Calculated properties

Compound; Symmetry; Case; Functional; Remark; Effective mass of electrons [mₑ]
LiCrW₂O₈; C2/c; -; r2SCAN+U; -; 3.60
ordered RbNaSe₀.₅S₀.₅; P4mm; -; r2SCAN+rVV10; -; 0.29
ordered Cd₀.₈Hg₀.₂Se₀.₄Te₀.₆; R3m; -; r²SCAN; -; 0.05
TlYSe₂; P6₃/mmc; -; r2SCAN+rVV10; -; 0.51
Ga2Se5; I4/m; -; HLE17; -; 0.33
monoclinic Cu₂SiS₃; Cc; -; r²SCAN; -; 0.33
Rb₂InBr₃; C2/c; -; r2SCAN+rVV10; -; 0.93
1T-platinum disulfide; -; -; r2SCAN+D3(BJ); -; 0.30
ordered Ge₀.₉Si₀.₁; R3m; -; r²SCAN; doubtful; 0.05
In₂GaN₃; P3m1; -; r²SCAN; -; 0.05
C₄₄H₂₄N₄; P1̄; -; r2SCAN+rVV10; -; 3.00
NaAgAl₂S₄; I4̄2m; -; r²SCAN; -; 0.30
H2AlCl5; P1; -; r2SCAN+D3(BJ); -; 0.50
magnesium telluride; R3̄m; -; r2SCAN+rVV10; -; 0.39
CsKNa2C4; Pmm2; -; r²SCAN; -; 0.98
C₁₁H₁₀O₄; P1̄; -; r2SCAN+rVV10; -; 20.00
CsAlS₂; C2/c; -2.25% [010] uniaxial strain; GLLB-SC; -; 0.37
Ca3P2; P63/mmc; -; GLLB-SC; doubtful; 0.91
Tl₂NpO₂Cl₄; C2/m; -; r2SCAN+rVV10; -; 8.00
ordered BaSn₀.₇₅Ge₀.₂₅O₃; P1; -; HSE; -; 0.48
nitrogen; P1̄; -; HSE06+D3(BJ); -; 1.21
BaHgBr₄; I4₁/a; -; r2SCAN+rVV10; -; 0.46
Sr2MnO3; C2/c; -1% biaxial strain in the (001) plane; r²SCAN; not the ground state; 0.75
W₂(HPO₄)₃(PO₄); P1; -; r2SCAN+U; -; 2.90